monoclinic Nb2V2W3 (space group C2/m) by DFT (r2SCAN) → N(EF) 0.91 per eV per atom
Mo3Nb on top of a-HfO2 by r2SCAN with HSE06 band edges (remark: a learned potential made the glass; doubtful) → Schottky barrier to the valence band 4.018 eV
GeSbTeS glass (atomic ratio Ge:Sb:Te:S = 5:18:19:58) by r2SCAN+rVV10 (remark: a learned potential made the glass; this method failed its lab check; its conductivities tend to be low) → AF thermal conductivity at 300 K 0.162 W/mK, thermal diffusivity a (T = 300 K) 0.122 mm²/s
orthorhombic Sr5Ge4 (space group Pnma) by DFT (r2SCAN) → per-atom electron population of the occupied Ge(4s) states 1.6, barycentre of the filled part of the Ge 4s band referenced to the Fermi energy -7.67 eV, per-atom electron population of the occupied Ge(4p) states 3.8, barycentre of the filled part of the Ge 4p band referenced to the Fermi energy -1.41 eV
tetragonal TiSn2O4 (space group P4_2/mbc), XPS Ti 2p signal, reference: titanium, in space group 194 by DFT (r2SCAN) → core-level binding energy referenced to the VBM 456.34 eV, shift in binding energy 2.54 eV, initial-state shift 1.47 eV, BE shift due to core-hole screening 1.07 eV
MnInHfS3 (space group Cmcm), at 300 K by DFT (r2SCAN) → cubic anharmonicity of the forces at classical thermal amplitudes as a percentage of the harmonic term 21, Γ_4ph as a percentage of Γ_total for heat-carrying phonons 26, percentage of lattice thermal conductivity from wave-like tunnelling 17
triclinic C4H12Br6O4Ta2 (space group P-1) by DFT (LDA) (remark: doubtful) → harmonic mean of the directional hole effective masses 5.927 m₀
stibnite Sb2S3 (space group Pnma), +1.5% biaxial strain in the (100) plane, other dimensions held by rev-vdW-DF2 → electron effective mass m* 0.44 m₀
Mg3Sc4Ru (space group P4/mmm) by DFT-PBEsol → c33 63.17 GPa, c44 52.56 GPa, isotropic Poisson ratio (VRH) 0.266, polycrystalline longitudinal sound velocity 5.547 km/s, speed of sound (shear waves, polycrystal) 3.131 km/s, ΘD (elastic) 374.6 K
M'-type LuTaO4, +1.5% biaxial strain in the (010) plane by hybrid DFT (HSE06) → computed band gap Eg 5.6 eV
post-perovskite MgGeO3, +0.5% biaxial strain in the (001) plane by LAK → electron effective mass m* 0.30 m₀
cubic MgCd3Te4 (space group P-43m) by hybrid DFT (HSE06) → computed band gap Eg 1.9 eV
Mg4Pt2PdAg (space group R-3m) by PET-OMat-S (machine-learned potential) → volume per atom 17 Å³/atom
monoclinic C8H12CuN4O6V2 (space group P2_1/c) by r2SCAN+rVV10 → energy above hull (E_hull) 177 meV/atom, energy of cohesion 4.89 eV atom⁻¹, density ρ 2.19 g cm⁻³
Y3InS6 (space group Pnnm), at 300 K by DFT (r2SCAN) → median phonon group velocity (heat-carrying modes, κ_max direction) 1.8 km/s, median phonon scattering time for heat-carrying modes in the direction of best heat conduction 2.9 ps
tetragonal CS2 (space group P4_2/mnm), at 4.5 GPa by PET-MAD-S 1.6+D3(BJ) (machine-learned potential) → volume per atom 19 Å³/atom
triclinic Li3WO4 (space group P-1) by r2SCAN+U → electron DOS effective mass 5.3 m₀, effective density of states at the conduction band edge at 300 K 3e+20 cm^-3, energy separation between the two lowest conduction bands 0.69 eV, effective mass of a hole (m*h) 3.7 m₀, hole DOS effective mass 7.3 m₀, effective density of states for holes at T = 300 K 5e+20 cm^-3
amorphous Ga21Se79 by r2SCAN+rVV10 (remark: a learned potential made the glass) → specific heat capacity in the harmonic approximation at 500 K 0.318 kJ/(kg K), specific heat capacity in the harmonic approximation at 600 K 0.320 kJ/(kg K)
skutterudite ThOs4As12 by DFT (r2SCAN) → shortest Os–As distance 2.45 Å, shortest Th–As distance 3.23 Å
rhombohedral Ga2AlB2Sb5 (space group R3m) by PET-OMat-S (machine-learned potential) → shear modulus (VRH average) 33.57 GPa, E_VRH 84.36 GPa, c11 101.4 GPa, c12 32.12 GPa, c13 31.84 GPa, c33 127.6 GPa
orthorhombic Sc2Co2Ge (space group Immm) by DFT (r2SCAN) → Vzz(Sc) -2.46 ×10²¹ V/m², Sc quadrupolar asymmetry parameter ηQ 0.89, magnitude of the Sc quadrupole coupling constant 13.1 MHz, highest zero-field quadrupole resonance frequency of the Sc nuclei 2.56 MHz, Vzz(Co) -1.52 ×10²¹ V/m², Co quadrupolar asymmetry parameter ηQ 0.37
cubic TiCoNiIn (space group F-43m) by DFT (r2SCAN) → bare intraband plasma frequency ħω_p 3.00 eV, lowest plasmon energy 14.18 eV, solar-weighted absorptance of an optically thick sample 49 %, luminous transmittance T_lum for a 10 nm thin film 28 %, mean imaginary part of the interband dielectric function from 800 to 2500 nm 17
orthorhombic Sr2LaCu2GaO7 (space group Ima2), at 300 K by DFT (r2SCAN) → median free path of the heat carriers 13 nm, median group speed of heat-conducting phonon modes 2.6 km/s, median τ of heat-carrying phonons 5.8 ps
K4GeSe4 (space group P-43n), K vacancy, site 8e at 0.15 0.15 0.15 by hybrid DFT (HSE06) (remark: further charges may be stable) → transition level ε(0/1−) measured from the VBM 0.62 eV, transition level ε(0/1−) measured down from the CBM 2.61 eV